Th2PON in P3m1 by r²SCAN => unit cell volume 96.75 Å³, number of atoms in the cell 5
triclinic Cl2 I4 Sn1 Zr1 in P-1 by HSE => unit cell volume (Z = 1) 310.2 Å³, volume per atom 38.77 Å³
rhombohedral Al2 O6 Pb1 Zr1 in R32 by GGA-PBE => unit cell volume (hexagonal axes) 323.2 Å³, number of atoms in the cell 30
Ta5As2P3 in P-6m2 by HSE => unit cell volume 162.4 Å³, number of formula units Z 1
orthorhombic Ge4 Hf1 Y1 in Amm2 by r²SCAN => unit cell volume 234.1 Å³, number of atoms in the cell 12
Heusler Co₂FeGe in Fm-3m by MS2 => unit cell volume (16 atoms) 184.0 Å³
hexagonal Al3 Ni1 Pd2 Y3 in P-6 by r²SCAN+rVV10 => unit cell volume 172.5 Å³, number of atoms in the cell 9
TaTi2N3 in R32 by optB88-vdW => unit cell volume (hexagonal axes) 183.5 Å³, number of formula units Z 3